{"formula": "LiCN", "sg": "Pnma", "xc": "DFT-r2SCAN", "volume of the unit cell [Å³]": 211.0, "number of atoms in the cell": 12, "volume per atom [Å³]": 17.58}
{"formula": "CsNaF3", "sg": "Pm-3m", "xc": "PET-MAD-S 1.6 (machine-learned potential)", "unit cell volume [Å³]": 88.93, "number of atoms in the cell": 5}
{"formula": "SrBi2Nb2O9", "sg": "Cmc21", "xc": "rev-vdW-DF2", "volume of the unit cell [Å³]": 775.0, "number of formula units Z": 4, "volume per atom [Å³]": 13.84}
{"formula": "Sb5O7I", "sg": "P21/c", "xc": "r2SCAN+D3", "unit-cell volume [Å³]": 995.8, "number of atoms in the cell": 52}
{"formula": "Ga2Al4N3P3", "sg": "Cm", "xc": "DFT-r2SCAN", "volume of the conventional unit cell [Å³]": 361.4, "number of formula units Z": 2}
{"formula": "SiC", "sg": "Amm2", "xc": "PET-OMAD-S (machine-learned potential)", "unit cell volume (Z = 8) [Å³]": 173.8}
{"formula": "B2 PtHf", "xc": "PET-OMat-S (machine-learned potential)", "unit cell volume [Å³]": 36.83, "number of formula units Z": 1, "volume per atom [Å³]": 18.41}
{"formula": "Mg3HgO4", "sg": "P-43m", "xc": "DFT-r2SCAN", "unit cell volume [Å³]": 104.9, "number of atoms in the cell": 8}
{"formula": "CrCoAs2", "sg": "Pmc21", "xc": "DFT-PBEsol", "cell volume V [Å³]": 108.3, "number of atoms in the cell": 8}
{"formula": "Fr3Cu3Sb2", "sg": "R-3m", "xc": "r2SCAN+SOC", "unit cell volume (hexagonal axes, Z = 3) [Å³]": 878.1}
{"formula": "Ag2SrGeCl6", "sg": "R3", "xc": "DFT-PBEsol", "unit cell volume (hexagonal axes, Z = 3) [Å³]": 761.3}
{"formula": "Pd3Ge", "sg": "P63/mmc", "xc": "DFT-HSE06", "unit cell volume (Z = 2) [Å³]": 117.6, "volume per atom [Å³]": 14.70}
{"formula": "Ta3AsS6", "sg": "P6322", "xc": "DFT-r2SCAN", "unit cell volume [Å³]": 378.2, "number of formula units Z": 2}
{"formula": "SrAg2Al2", "sg": "I4/mmm", "xc": "PET-MAD-S 1.6 (machine-learned potential)", "unit-cell volume [Å³]": 222.4, "number of atoms in the cell": 10}
{"formula": "CaScAu2Ga2", "sg": "P-3m1", "xc": "DFT-HSE06", "cell volume V [Å³]": 122.1, "number of formula units Z": 1}
{"formula": "Mg5ZnO6", "sg": "P31m", "xc": "DFT-r2SCAN", "volume of the conventional unit cell [Å³]": 141.3, "number of formula units Z": 1}
{"formula": "Cs2LiRhF6", "sg": "P-3m1", "xc": "TM", "cell volume V [Å³]": 165.4, "number of atoms in the cell": 10}
{"formula": "S", "sg": "C2", "xc": "PBE+D3(BJ)", "remark": "doubtful", "unit cell volume [Å³]": 143.0, "number of atoms in the cell": 6, "volume per atom [Å³]": 23.84}
{"formula": "Dy6Pt2O", "sg": "P21/c", "xc": "DFT-r2SCAN", "volume of the unit cell [Å³]": 423.7, "number of formula units Z": 2}
{"formula": "ZnAl2Se4", "sg": "P-42m", "xc": "DFT (LDA)", "unit cell volume [Å³]": 160.8, "number of atoms in the cell": 7}
{"formula": "Li2AgF4", "sg": "Cmmm", "xc": "DFT-PBEsol", "unit-cell volume [Å³]": 171.1, "number of atoms in the cell": 14}
{"formula": "Mo3W3Si2", "sg": "R32", "xc": "MS2", "unit cell volume (hexagonal axes) [Å³]": 349.1, "number of atoms in the cell": 24}
{"formula": "KFe(SeO3)2", "sg": "P-3m1", "xc": "r2SCAN+U", "unit cell volume [Å³]": 180.4, "number of formula units Z": 1}
{"formula": "Cs3RbPtTe", "sg": "P21/m", "xc": "r2SCAN+rVV10", "conventional cell volume (Z = 2) [Å³]": 512.0, "volume per atom [Å³]": 42.67}
{"formula": "MgSb2O6", "sg": "P-31m", "xc": "DFT-r2SCAN", "conventional cell volume (Z = 1) [Å³]": 104.7}
{"formula": "C13H8Cu2N2O5", "sg": "C2/c", "xc": "r2SCAN+rVV10", "conventional cell volume [Å³]": 1334, "number of formula units Z": 4}
{"formula": "YCuW2O8", "sg": "P-1", "xc": "DFT-r2SCAN", "unit cell volume [Å³]": 154.3, "number of atoms in the cell": 12}
{"formula": "Rb3In2I5", "sg": "C2/m", "xc": "DFT-r2SCAN", "conventional cell volume [Å³]": 947.9, "number of atoms in the cell": 20}
{"formula": "ScAlN2", "sg": "C2/m", "xc": "DFT-PBEsol", "unit cell volume [Å³]": 157.0, "number of formula units Z": 4}
{"formula": "Au2Ge3", "sg": "P63/mmc", "xc": "DFT-r2SCAN", "unit cell volume (10 atoms) [Å³]": 200.0}
{"formula": "Mg6Ti2TaO5N4", "sg": "P-3m1", "xc": "DFT-r2SCAN", "cell volume (18 atoms) [Å³]": 173.0, "volume per atom [Å³]": 9.610}
{"formula": "YPtAsO", "sg": "P4/nmm", "xc": "DFT-r2SCAN", "volume of the unit cell (Z = 2) [Å³]": 135.0}